Pb3Sn2S3Se2 in R3m by PET-MAD-S 1.6 (machine-learned potential) => lowest ω_opt(Γ) (< 0 if imaginary) 24.69 cm^-1
Ca3Zn in #221 by PBEsol => lowest ω_opt(Γ) (< 0 if imaginary) 55.87 cm^-1
Nb3WS8 in #12 by GFN1-xTB (tight binding) => lowest ω_opt(Γ) (< 0 if imaginary) -92.50 cm^-1
In3Ga2P2Bi3 in #5 by PBEsol => lowest ω_opt(Γ) (< 0 if imaginary) 39.95 cm^-1
InB3As2Sb2 in #115, with the lattice vectors of InB3P2Sb2 by PBEsol => lowest ω_opt(Γ) (< 0 if imaginary) 36.65 cm^-1
ordered Sn0.25Si0.75 in #166, +3% equibiaxial strain in (0001) by PBEsol => lowest ω_opt(Γ) (< 0 if imaginary) 48.36 cm^-1
Sn3Si2Ge in #44, -0.5% equibiaxial strain in (001) by PBE0-1/3 => lowest ω_opt(Γ) (< 0 if imaginary) 69.47 cm^-1
Mo3Ru5 in #187 by PBEsol => lowest ω_opt(Γ) (< 0 if imaginary) 58.74 cm^-1, basal-plane resistivity due to electron-phonon scattering at 300 K 16.10 μΩ-cm, phonon contribution to the c-axis resistivity at 300 K 31.98 μΩ-cm, electron-phonon interaction constant lambda 0.711, mean free path of electrons at 300 K 4.212 nm